First-principles data

crystal	functional	remark	result
In0.25Al0.75As/AlP0.4375Sb0.5625 interface on a (001) In0.25Al0.75As substrate	HSE06 + SOC	-	valence band discontinuity ΔEv (positive if higher in In0.25Al0.75As) -0.455 eV; calculated band gap Eg of In0.25Al0.75As 1.929 eV; calculated band gap Eg of AlP0.4375Sb0.5625 1.350 eV
PbSnO3/SrSnO3 interface on a (001) PbSnO3 substrate	a dielectric-dependent hybrid + SOC	-	valence band discontinuity ΔEv (positive if higher in PbSnO3) 1.197 eV; calculated band gap Eg of PbSnO3 3.003 eV; calculated band gap Eg of SrSnO3 4.177 eV
NaSbO3/AgTaO3 interface on a (001) SrTiO3 substrate	a dielectric-dependent hybrid + SOC	-	valence band discontinuity ΔEv (positive if higher in NaSbO3) -1.32 eV; calculated band gap Eg of NaSbO3 3.31 eV; calculated band gap Eg of AgTaO3 3.28 eV
SrZr0.75Sn0.25O3/Ba0.5Sr0.5HfO3 interface on a (001) LaInO3 substrate	a dielectric-dependent hybrid + SOC	-	valence band discontinuity ΔEv (positive if higher in SrZr0.75Sn0.25O3) -0.0895 eV; calculated band gap Eg of SrZr0.75Sn0.25O3 6.15 eV; calculated band gap Eg of Ba0.5Sr0.5HfO3 6.00 eV
LaAl0.75Y0.25O3/SrSnO3 interface on a (001) LaGa0.5In0.5O3 substrate	a dielectric-dependent hybrid + SOC	-	valence band discontinuity ΔEv (positive if higher in LaAl0.75Y0.25O3) 0.689 eV; calculated band gap Eg of LaAl0.75Y0.25O3 6.346 eV; calculated band gap Eg of SrSnO3 4.434 eV
Ge/Zn0.6875Mg0.3125S0.3125Se0.6875 interface on a (110) GaAs substrate	HSE06 + SOC	-	valence band discontinuity ΔEv (positive if higher in Ge) 1.978 eV; calculated band gap Eg of Ge 0.711 eV; calculated band gap Eg of Zn0.6875Mg0.3125S0.3125Se0.6875 2.807 eV
GaSb/In0.0625Al0.9375P0.125Sb0.875 interface on a (001) GaSb substrate	HSE06 + SOC	-	valence band discontinuity ΔEv (positive if higher in GaSb) 0.463 eV; calculated band gap Eg of GaSb 0.589 eV; calculated band gap Eg of In0.0625Al0.9375P0.125Sb0.875 1.378 eV
SrTiO3/AgTaO3 interface on a (001) AgTaO3 substrate	a dielectric-dependent hybrid + SOC	-	valence band discontinuity ΔEv (positive if higher in SrTiO3) -0.270 eV; calculated band gap Eg of SrTiO3 3.437 eV; calculated band gap Eg of AgTaO3 3.324 eV
β-Al1.5In0.25Ga0.25O3/β-Al0.75Ga1.25O3 interface on a (−201) β-Al0.75Ga1.25O3 substrate	a dielectric-dependent hybrid + SOC	this method failed a lab check: barrier for holes	valence band discontinuity ΔEv (positive if higher in β-Al1.5In0.25Ga0.25O3) -0.009 eV
Sr0.5Pb0.5Hf0.25Ti0.75O3/KTaO3 interface on a (001) KTaO3 substrate	a dielectric-dependent hybrid + SOC	-	valence band discontinuity ΔEv (positive if higher in Sr0.5Pb0.5Hf0.25Ti0.75O3) 1.076 eV; calculated band gap Eg of Sr0.5Pb0.5Hf0.25Ti0.75O3 2.669 eV; calculated band gap Eg of KTaO3 3.775 eV
AlAs/In0.4375Al0.5625P interface on a (001) GaAs substrate	HSE06 + SOC	-	valence band discontinuity ΔEv (positive if higher in AlAs) 0.263 eV; calculated band gap Eg of AlAs 1.971 eV; calculated band gap Eg of In0.4375Al0.5625P 2.177 eV
β-Al0.75In0.25GaO3/β-Al0.5Ga1.5O3 interface on a (−201) β-Ga2O3 substrate	a dielectric-dependent hybrid + SOC	this method failed a lab check: barrier for holes	valence band discontinuity ΔEv (positive if higher in β-Al0.75In0.25GaO3) 0.075 eV
In0.125Ga0.875N/In0.0625Al0.1875Ga0.75N interface on a (0001) In0.125Ga0.875N substrate	HSE06 + SOC	this method failed a lab check: barrier for holes	valence band discontinuity ΔEv (positive if higher in In0.125Ga0.875N) 0.182 eV
In0.0625Al0.4375Ga0.5N/AlN interface on a (0001) AlN substrate	HSE06 + SOC	this method failed a lab check: barrier for holes	valence band discontinuity ΔEv (positive if higher in In0.0625Al0.4375Ga0.5N) 0.568 eV
β-Ga2O3/β-Al0.75In0.25GaO3 interface on a (001) β-Ga2O3 substrate	a dielectric-dependent hybrid + SOC	this method failed a lab check: barrier for holes	valence band discontinuity ΔEv (positive if higher in β-Ga2O3) 0.0126 eV
In0.0625Al0.6875Ga0.25N/AlN interface on a (0001) AlN substrate	HSE06 + SOC	this method failed a lab check: barrier for holes	valence band discontinuity ΔEv (positive if higher in In0.0625Al0.6875Ga0.25N) 0.477 eV
β-AlGaO3/β-Al0.5In0.25Ga1.25O3 interface on a (−201) β-Ga2O3 substrate	a dielectric-dependent hybrid + SOC	this method failed a lab check: barrier for holes	valence band discontinuity ΔEv (positive if higher in β-AlGaO3) -0.349 eV
β-AlIn0.5Ga0.5O3/β-AlGaO3 on β-Ga2O3(001)	a dielectric-dependent hybrid + SOC	this method failed a lab check: barrier for holes	valence band discontinuity ΔEv (positive if higher in β-AlIn0.5Ga0.5O3) 0.172 eV
β-Ga2O3/β-Al0.5In0.5GaO3 interface on a (010) β-Al0.5In0.5GaO3 substrate	a dielectric-dependent hybrid + SOC	this method failed a lab check: barrier for holes	valence band discontinuity ΔEv (positive if higher in β-Ga2O3) -0.131 eV
BiInO3/KTaO3 interface on a (001) LaScO3 substrate	a dielectric-dependent hybrid + SOC	-	valence band discontinuity ΔEv (positive if higher in BiInO3) 0.628 eV; calculated band gap Eg of BiInO3 3.501 eV; calculated band gap Eg of KTaO3 3.646 eV
LaGa0.5Lu0.5O3/Ca0.5Pb0.5ZrO3 on LaInO3(001)	a dielectric-dependent hybrid + SOC	-	valence band discontinuity ΔEv (positive if higher in LaGa0.5Lu0.5O3) -0.659 eV; calculated band gap Eg of LaGa0.5Lu0.5O3 6.408 eV; calculated band gap Eg of Ca0.5Pb0.5ZrO3 4.360 eV
NaTaO3/CaTiO3 interface on a (001) CaTiO3 substrate	a dielectric-dependent hybrid + SOC	-	valence band discontinuity ΔEv (positive if higher in NaTaO3) -0.446 eV; calculated band gap Eg of NaTaO3 4.49 eV; calculated band gap Eg of CaTiO3 3.92 eV
Ca0.5Pb0.5TiO3/KTaO3 on SrTiO3(001)	a dielectric-dependent hybrid + SOC	-	valence band discontinuity ΔEv (positive if higher in Ca0.5Pb0.5TiO3) 1.634 eV; calculated band gap Eg of Ca0.5Pb0.5TiO3 2.259 eV; calculated band gap Eg of KTaO3 3.854 eV
In0.125Ga0.875P0.9375Sb0.0625/Ge on GaAs(110)	HSE06 + SOC	-	valence band discontinuity ΔEv (positive if higher in In0.125Ga0.875P0.9375Sb0.0625) -0.773 eV; calculated band gap Eg of In0.125Ga0.875P0.9375Sb0.0625 1.737 eV; calculated band gap Eg of Ge 0.711 eV
β-Al0.25In0.25Ga1.5O3/β-Al1.5In0.5O3 on β-Al0.5Ga1.5O3(010)	a dielectric-dependent hybrid + SOC	this method failed a lab check: barrier for holes	valence band discontinuity ΔEv (positive if higher in β-Al0.25In0.25Ga1.5O3) 0.294 eV
Ge0.875Sn0.125/Si0.375Ge0.625 on Ge(001)	HSE06 + SOC	-	valence band discontinuity ΔEv (positive if higher in Ge0.875Sn0.125) 0.473 eV; calculated band gap Eg of Si0.375Ge0.625 0.719 eV
Y0.5Bi0.5ScO3/KNbO3 on SrTiO3(001)	a dielectric-dependent hybrid + SOC	-	valence band discontinuity ΔEv (positive if higher in Y0.5Bi0.5ScO3) 1.066 eV; calculated band gap Eg of Y0.5Bi0.5ScO3 4.160 eV; calculated band gap Eg of KNbO3 2.983 eV
β-In0.25Ga1.75O3/β-AlGaO3 interface on a (010) β-Al0.25Ga1.75O3 substrate	a dielectric-dependent hybrid + SOC	this method failed a lab check: barrier for holes	valence band discontinuity ΔEv (positive if higher in β-In0.25Ga1.75O3) -0.0290 eV
Ba0.5Ca0.5Hf0.25Sn0.75O3/CaHfO3 on KTaO3(001)	a dielectric-dependent hybrid + SOC	-	valence band discontinuity ΔEv (positive if higher in Ba0.5Ca0.5Hf0.25Sn0.75O3) -0.383 eV; calculated band gap Eg of Ba0.5Ca0.5Hf0.25Sn0.75O3 5.260 eV; calculated band gap Eg of CaHfO3 6.695 eV
AgTa0.75Sb0.25O3/K0.5Na0.5NbO3 interface on a (001) K0.5Na0.5NbO3 substrate	a dielectric-dependent hybrid + SOC	-	valence band discontinuity ΔEv (positive if higher in AgTa0.75Sb0.25O3) 0.411 eV; calculated band gap Eg of AgTa0.75Sb0.25O3 3.424 eV; calculated band gap Eg of K0.5Na0.5NbO3 3.067 eV
AlAs/Si0.125Ge0.875 interface on a (110) GaAs substrate	HSE06 + SOC	-	valence band discontinuity ΔEv (positive if higher in AlAs) -1.183 eV; calculated band gap Eg of AlAs 1.969 eV; calculated band gap Eg of Si0.125Ge0.875 0.764 eV
Cd0.625Mg0.375S/Ge interface on a (110) Ge substrate	HSE06 + SOC	-	valence band discontinuity ΔEv (positive if higher in Cd0.625Mg0.375S) -2.261 eV; calculated band gap Eg of Cd0.625Mg0.375S 2.813 eV; calculated band gap Eg of Ge 0.716 eV